Simulation summary

When Nd₂W₂O₉ (neodymium tungsten oxide) (P2₁/c) is calculated with r²SCAN, the conduction-band density-of-states effective mass is 10 m0, the effective DOS Nc (T = 300 K) is 8.4e+20 per cm³, the energy distance from the lowest conduction band to the next is 0.00 eV, the valence-band hole effective mass is 5.1 m0, the effective hole mass for density of states calculations is 9.8 m0 and the effective density of states at the valence band edge at 300 K is 7.7e+20 per cm³.